First-principles data

Formula, Theory, Elastic stiffness c33 [GPa], Elastic stiffness c44 [GPa], Elastic stiffness c66 [GPa]
ferroelectric NaNO2, r2SCAN+D3, 77.5, 16.0, 9.5